Calculated properties

Formula  Symmetry  Theory  Result
BaPd₂Sn₅  Immm  DFT (r2SCAN)  interband ε_2 at 3 eV 10; interband ε_2 at 5 eV 6.1
Ag₂AuTe₂  C2/m  r2SCAN+rVV10  interband ε_2 at 0.5 eV 1.2; interband ε_2 at 0.75 eV 6.1; interband ε_2 at 1 eV 16; interband ε_2 at 1.25 eV 24; interband ε_2 at 1.5 eV 14; interband ε_2 at 2 eV 9.7
MoRh2Al8  Immm  DFT (r2SCAN)  interband ε_2 at 0.5 eV 14; interband ε_2 at 0.75 eV 24; interband ε_2 at 1 eV 21; interband ε_2 at 1.25 eV 17; interband ε_2 at 1.5 eV 14; interband ε_2 at 2 eV 14
Ba2Pd3GaSn4  P-4m2  DFT (r2SCAN)  interband ε_2 at 3 eV 7.6; interband ε_2 at 5 eV 6.1
CaZn₆Ga₂  P4/mmm  DFT (r2SCAN)  interband ε_2 at 0.5 eV 28; interband ε_2 at 0.75 eV 38; interband ε_2 at 1 eV 39; interband ε_2 at 1.25 eV 33; interband ε_2 at 1.5 eV 32; interband ε_2 at 2 eV 29
Co2Ga  I4/mmm  DFT (r2SCAN)  interband ε_2 at 0.5 eV 36; interband ε_2 at 0.75 eV 21; interband ε_2 at 1 eV 17; interband ε_2 at 1.25 eV 17; interband ε_2 at 1.5 eV 12; interband ε_2 at 2 eV 13
Pd₃Ag₂Au₄  C2/m  DFT (r2SCAN)  interband ε_2 at 0.5 eV 52; interband ε_2 at 0.75 eV 18; interband ε_2 at 1 eV 16; interband ε_2 at 1.25 eV 18; interband ε_2 at 1.5 eV 18; interband ε_2 at 2 eV 15
La2ZnGa7  P-4m2  DFT (r2SCAN)  interband ε_2 at 3 eV 20; interband ε_2 at 5 eV 6.6